Simulation summary

## Bi$_3$SbO$_2$S$_4$ (Cm, #8)
SevenNet-l3i5 (machine-learned potential) results
V/N: 23.8 Å³/atom

## CrPd on amorphous ZrO2
r²SCAN with HSE06 band edges results
remark: a learned potential made the glass; doubtful
p-type barrier height: 3.601 eV